First-principles data

compound & space group & theory & result \\
\hline
Sr6YCr(BO3)6 & R-3 & r2SCAN+U & hole mass (in the ab plane) 21 m_e; hole mass (along c) 20 m_e \\
CsPd$_2$S$_3$ & R$\bar{3}$m, rhombohedral & r2SCAN+rVV10 & hole mass (in the ab plane) 2.3 m_e; hole mass (along c) 12 m_e \\
CmSb3O9 & Cmcm & r2SCAN meta-GGA & hole mass (along b) 1.6 m_e; hole mass (along a) 1.7 m_e \\
Na$_2$ReF$_7$ & C2/c, monoclinic & r2SCAN meta-GGA & hole mass (along b) 14 m_e \\
Cs$_2$SeOF$_4$ & Cmcm, orthorhombic & r2SCAN meta-GGA & hole mass (along c) 13 m_e; hole mass (along a) 15 m_e \\
Cu$_3$Sn(PO$_4$)$_4$ & Pm, monoclinic & r2SCAN meta-GGA & hole mass (along b) 1.1 m_e; hole mass (normal to the ab plane) 4.3 m_e \\
CsKZnH$_4$ & Cmcm, orthorhombic & r2SCAN meta-GGA & hole mass (along a) 0.73 m_e; hole mass (along c) 1.7 m_e; hole mass (along b) 7.2 m_e \\
CuZnF$_4$ & Cmmm, orthorhombic & r2SCAN meta-GGA & hole mass (along c) 1.9 m_e \\
C$_3$H$_5$CuN$_4$S & P2$_1$/c, monoclinic & r2SCAN+rVV10 & hole mass (along b) 1.8 m_e; hole mass (at 4° from c) 7.0 m_e; hole mass (at 4° from the normal to the bc plane) 46 m_e \\
CsNaLaF$_5$ & C2/c, monoclinic & r2SCAN meta-GGA & hole mass (at 8° from the normal to the bc plane) 3.6 m_e \\
PrMo$_2$SbO$_9$ & C2/c, monoclinic & r2SCAN meta-GGA & hole mass (at 18° from c) 5.8 m_e; hole mass (at 18° from the normal to the bc plane) 20 m_e; hole mass (along b) 40 m_e \\
LaSAt & R$\bar{3}$m, rhombohedral & r2SCAN+rVV10 & hole mass (in the ab plane) 1.4 m_e; hole mass (along c) 0.56 m_e \\
Tl$_2$In$_2$SnCl$_6$ & C2/m, monoclinic & r2SCAN+rVV10 & hole mass (along b) 0.84 m_e; hole mass (at 18° from a) 0.98 m_e; hole mass (at 18° from the normal to the ab plane) 12 m_e \\
Cs$_2$Cd(SeO$_3$)$_2$ & R$\bar{3}$m, rhombohedral & r2SCAN meta-GGA & hole mass (in the ab plane) 12 m_e; hole mass (along c) 4.5 m_e \\
AgCuHgGeS4 & I-4 & r2SCAN meta-GGA & hole mass (in the ab plane) 0.90 m_e; hole mass (along c) 0.81 m_e \\
Ca$_2$ZnP$_2$ & Cmc2$_1$, orthorhombic & r2SCAN meta-GGA & hole mass (along a) 0.27 m_e; hole mass (along b) 0.89 m_e; hole mass (along c) 1.4 m_e \\
C$_{10}$H$_8$I$_2$N$_2$Pd & C2/c, monoclinic & r2SCAN+rVV10 & hole mass (along c) 1.4 m_e \\
C9H13NO5 & P-1 & r2SCAN+rVV10 & hole mass (at 3° from b) 4.1 m_e; hole mass (at 7° from c) 22 m_e; hole mass (at 4° from the normal to the bc plane) 38 m_e \\
Cr$_4$OF$_{11}$ & P2, monoclinic & r2SCAN+U & hole mass (along c) 5.0 m_e \\
CsYFe$_2$Cl$_8$ & P$\bar{1}$, triclinic & r2SCAN+U+rVV10 & hole mass (at 18° from the normal to the ac plane) 9.9 m_e; hole mass (at 15° from a) 25 m_e \\
Cs3Sn2Br3Cl4 & Immm & r2SCAN+rVV10 & hole mass (along b) 0.096 m_e; hole mass (along a) 0.14 m_e \\
Fe$_2$Mo$_3$O$_{12}$ & P$\bar{1}$, triclinic & r2SCAN+U & hole mass (at 11° from the normal to the ac plane) 20 m_e; hole mass (at 11° from [101]) 29 m_e \\
Th$_2$NBr$_3$ & C2/m, monoclinic & r2SCAN+rVV10 & hole mass (along b) 5.0 m_e; hole mass (at 13° from the normal to the bc plane) 22 m_e; hole mass (at 13° from c) 32 m_e \\
NpOCl$_4$ & I4/m, tetragonal & r2SCAN+rVV10 & hole mass (in the ab plane) 3.7 m_e; hole mass (along c) 5.7 m_e \\